Computed values

r²SCAN+rVV10 gives monoclinic PdSn<sub>4</sub>S<sub>3</sub> (space group Pm) a Fermi-level density of states of 0.16 per eV per atom.
r2SCAN gives Y2MgRh3Ge4 (space group P-4m2) a Fermi-level density of states of 0.51 per eV per atom.
r2SCAN gives tetragonal Sr<sub>2</sub>AgGa<sub>3</sub>Sn<sub>4</sub> (space group P-4m2) a Fermi-level density of states of 0.28 per eV per atom.
r²SCAN+rVV10 gives La3Bi2S (space group P-3m1) a Fermi-level density of states of 0.38 per eV per atom.
r2SCAN predicts that MgNi4Si6 (space group I-42m) has a Fermi-level density of states of 0.32 per eV per atom.
r²SCAN+rVV10 gives Ba2SrCu (space group Cmcm) a Fermi-level density of states of 0.93 per eV per atom.
r2SCAN gives orthorhombic LaMg<sub>2</sub>GeN (space group Cmcm) a Fermi-level density of states of 0.087 per eV per atom.
r2SCAN predicts that tetragonal Nb<sub>2</sub>AuIn (space group I4/mmm) has a Fermi-level density of states of 0.67 per eV per atom.
r2SCAN gives CaCu5-type LaCu<sub>5</sub> a Fermi-level density of states of 0.61 per eV per atom.
r2SCAN gives tetragonal BaPtGa<sub>6</sub> (space group P4/mmm) a Fermi-level density of states of 0.28 per eV per atom.
r2SCAN gives tetragonal La<sub>2</sub>Ir<sub>3</sub>AgSn<sub>4</sub> (space group P-4m2) a Fermi-level density of states of 0.52 per eV per atom.
r²SCAN+rVV10 predicts that monoclinic Y<sub>6</sub>Bi<sub>3</sub>Sb<sub>2</sub>Se (space group C2/m) has a Fermi-level density of states of 0.20 per eV per atom.
r2SCAN predicts that tetragonal Sc<sub>4</sub>Mg<sub>3</sub>In (space group I4/mmm) has a Fermi-level density of states of 0.69 per eV per atom.
r2SCAN predicts that Y2In3Al3 (space group Pmmm) has a Fermi-level density of states of 0.38 per eV per atom.
r2SCAN gives monoclinic K<sub>3</sub>U<sub>2</sub>TiS<sub>6</sub> (space group C2/m) a Fermi-level density of states of 0.26 per eV per atom.
r2SCAN gives orthorhombic Y<sub>6</sub>Au<sub>2</sub>Zn (space group Immm) a Fermi-level density of states of 0.86 per eV per atom.
r2SCAN predicts that tetragonal SrAu<sub>3</sub>Al<sub>4</sub> (space group P4/mmm) has a Fermi-level density of states of 0.37 per eV per atom.
r2SCAN gives cubic SrNiZn<sub>3</sub> (space group Pm-3m) a Fermi-level density of states of 0.33 per eV per atom.
r2SCAN predicts that monoclinic Pd<sub>8</sub>AuAl<sub>2</sub> (space group C2/m) has a Fermi-level density of states of 0.42 per eV per atom.
r2SCAN predicts that rhombohedral Cu<sub>3</sub>CrTe<sub>3</sub>S (space group R3m) has a Fermi-level density of states of 0.27 per eV per atom.
r2SCAN predicts that hexagonal lanthanum disilicide (space group P6/mmm) has a Fermi-level density of states of 0.69 per eV per atom.
r2SCAN predicts that monoclinic LiYb<sub>2</sub>Fe<sub>2</sub>N<sub>3</sub> (space group C2/c) has a Fermi-level density of states of 0.20 per eV per atom.
r²SCAN+rVV10 predicts that rhombohedral Sb<sub>4</sub>Te<sub>3</sub> (space group R-3m) has a Fermi-level density of states of 0.030 per eV per atom.
r2SCAN predicts that trigonal Ba<sub>3</sub>YSn<sub>2</sub>O<sub>9</sub> (space group P-3m1) has a Fermi-level density of states of 0.39 per eV per atom.